Simulation summary

CsSbS2 (space group P21/c), free carriers (electrons) | HSE06+SOC | absolute Seebeck coefficient S(T = 600 K) at doping level N = 1e+18 cm⁻³: -605 μV K⁻¹ | absolute Seebeck coefficient S(T = 600 K) at doping level N = 1e+19 cm⁻³: -407 μV K⁻¹ | absolute Seebeck coefficient S(T = 600 K) at doping level N = 1e+20 cm⁻³: -210 μV K⁻¹ | absolute Seebeck coefficient S(T = 600 K) at doping level N = 1e+21 cm⁻³: -34 μV K⁻¹
melt-quenched amorphous InAlOx (In:Al = 62:38) | r2SCAN+rVV10 (remark: a learned potential made the glass) | mass density (ρ): 5.599 g/cm³ | elastic modulus (E): 115.366 GPa | mean coordination of the cations: 5.142 | average nearest-neighbor bond length: 2.035 Å | formation energy E_f: -2.311 eV atom⁻¹
RuNbAs (space group F-43m), on the lattice of NbRuSb | r2SCANh | theoretical band gap: 1.2 eV
Ir4NbCa2Ge3 (space group P-4m2) | DFT-r2SCAN | unscreened intraband plasma energy: 2.70 eV | unscreened plasma energy (minimum over polarisation directions): 1.44 eV | first (lowest) plasmon energy: 16.01 eV | total solar absorptance of an opaque surface: 50 % | visible transmittance T_vis at a film thickness of 10 nm: 30 % | hyperbolic spectral bandwidth Δ(ħω): 0.00 eV
WV2Se4S2 (space group P3m1) | r2SCAN+rVV10 | dω_max/dP: 3.4 cm-1/GPa | Grueneisen coefficient of the highest-lying vibrational mode: 0.26 | minimum Grüneisen coefficient of vibrational modes with wavenumbers of at least 50 cm-1: 0.21 | bulk modulus: 33 GPa
Al12W (space group Im-3) | DFT-r2SCAN | maximum phonon energy: 48 meV
AlLiNa2H6 (space group Fm-3m) | RPA@r2SCAN | formation enthalpy: -0.3 eV atom⁻¹
SnAuYSe3 (space group Pnma) | r2SCAN+rVV10 | Vzz(Y): 5.86 ×10²¹ V/m² | (Vxx − Vyy)/Vzz at the Y site: 0.87 | Vzz(Sn): 13.4 ×10²¹ V/m² | (Vxx − Vyy)/Vzz at the Sn site: 0.63
WB on diamond(001) | r2SCAN with HSE06 band edges (remark: this method failed its lab check) | electron injection barrier: 4.36 eV | hole injection barrier: 0.94 eV
Pt substituting for W at the WSi2(110)/Si(001) interface, 1.12×10¹⁴ per cm² | DFT-HSE06 (remark: another sort of site lies lower; an idealized interface; the same calculation in r2SCAN failed its lab check) | n-type Schottky barrier ΦBn: 0.82 eV | φB,p: 0.33 eV
C12H13ClN2O4 (space group P21) | r2SCAN+rVV10 shifted to the HSE06 gap | principal refractive index at 589 nm (39° from a): 1.60 | refractive index along the b axis at 589 nm: 1.81 | refractive index at 589 nm at 45° to the c axis: 2.01
SiGe (space group F-43m), Ar migration by the interstitial mechanism, ordered zinc-blende, charge 0 | DFT-r2SCAN | migration barrier for 3D diffusion: 1.36 eV
NiCaO3 (space group P63/mmc) | DFT-HSE06 | theoretical minimum direct band gap: 3.12 eV | theoretical band gap with SOC: 2.85 eV
Y2Mo3O12 (space group Pba2), Co on Mo's site, site 4c at 0.2 0.51 0.09, in the growth that favours it most | r2SCAN with HSE06 band edges (remark: further charges may be stable) | defect formation energy at mid-gap: 4.28 eV
melt-quenched amorphous Se0.66Sb0.2Ge0.14 | r2SCAN+rVV10 (remark: a learned potential made the glass) | average BEC of Ge: 2.53 e | average BEC of Sb: 2.86 e | average BEC of Se: -1.40 e
YAgSeS (space group P21) | DFT-HSE06 | electronic contribution to the dielectric constant: 6.90 | index of refraction (n): 2.63 | optical birefringence: 0.124 | sub-bandgap reflectance: 0.201 | electronic polarizability: 14.7 Å³ per formula unit